cubic potassium hexaboride (Pm-3m); DFT-PBEsol; unit-cell volume (Z = 1) 73.99 Å³
Mg3P2 (Pn-3m); MACE-MPA-0+D3(BJ) (machine-learned potential); cell volume V (Z = 2) 207.5 Å³; volume per atom 20.75 Å³
SrBaNI (P-6m2); PBEsol+D3(BJ); unit cell volume 218.4 Å³; number of atoms in the cell 8; volume per atom 27.30 Å³
tetragonal CsInTe2 (I4/mcm); DFT-r2SCAN; unit-cell volume 649.1 Å³; number of formula units Z 4
Nb3Mo3PbGe (R3); PET-OMat-S (machine-learned potential); cell volume (hexagonal axes) 415.5 Å³; number of formula units Z 3; volume per atom 17.31 Å³
rhombohedral HfWMoC2 (R3m); DFT-PBEsol; cell volume V (hexagonal axes) 185.9 Å³; number of formula units Z 3
trigonal barium cadmium niobate (P-3m1); DFT-PBE; unit-cell volume 223.4 Å³; number of atoms in the cell 15
delafossite PdCoO2; DFT-r2SCAN; conventional cell volume (hexagonal axes) 123.2 Å³; number of formula units Z 3
tetragonal Zr2AlSi2 (P4/mbm); DFT-r2SCAN; unit-cell volume 171.8 Å³; number of atoms in the cell 10; volume per atom 17.18 Å³
Fe3CoNi3 (R3m); MACE-MPA-0 (machine-learned potential); cell volume (hexagonal axes, 21 atoms) 239.6 Å³; volume per atom 11.41 Å³
monoclinic CsAg2Cl2I (P2_1/m); DFT-r2SCAN; unit cell volume (Z = 2) 399.2 Å³
Be2SiO4 (R-3); DFT-r2SCAN; unit cell volume (hexagonal axes) 1109 Å³; number of formula units Z 18; volume per atom 8.800 Å³